When Cr₃Ge (space group Fm-3m, cubic) (-1% (111) biaxial strain) is calculated with PET-OMat-S (machine-learned potential), the energy relative to the unstrained cell is 2.106 meV/atom and the mean in-plane stress, positive in tension is -2.635 GPa.
When Ag2ZnGeSe4 (space group I-4) (at 300 K) is calculated with r2SCAN, the frequency below which heat is carried in 100 nm grains (50%) is 35 cm-1 and the frequency below which heat is carried in 100 nm grains (90%) is 97 cm-1.